Crystal & Case & Theory & Result \\
\hline
monolayer MoS2 in contact with In(101) & - & r²SCAN+rVV10 & rigid work of separation 0.454 J/m^2; interfacial separation d_int 3.13 Å; contact work function 3.92 eV; vacuum-level shift ΔE_vac upon sheet adsorption 0.575 eV \\
silver & +1.5% equibiaxial strain in (110), other strain components zero & HSE06 hybrid DFT & DOS within ~0.2 eV of EF 0.238 states/eV per atom; average electron speed at the Fermi level 16.06 10⁵ m/s \\